DFT results

With r²SCAN+rVV10, we obtain for KSn2Cl5 (001) in I4/mcm, no. 140 (top layer a half layer of Sn2Cl, then 2 Cl, from the bulk band edges) a CBM depth below vacuum of 3.0 eV.
Calculations on the (11-1) surface of Rb2GeS3 in C2/m (ending in Rb over S, from the bulk band edges) with HSE06 hybrid DFT yield a CBM depth below vacuum of 1.9 eV.
With r2SCAN meta-GGA, we obtain for an isolated sheet of FePb2C6N6 in P-3, no. 147 (2 layers) a CBM depth below vacuum of 0.8 eV.
With r²SCAN+D4, we obtain for ordered Hg0.4Zn0.6Se0.8Te0.2 (010) in R3m, no. 160 (4.2 Å film) a CBM depth below vacuum of 3.8 eV.
With HSE06 hybrid DFT, we obtain for the (0001) surface of Fe2(SO4)3 in R-3 (ending in Fe over 3 O, from the bulk band edges) a CBM depth below vacuum of 5.4 eV.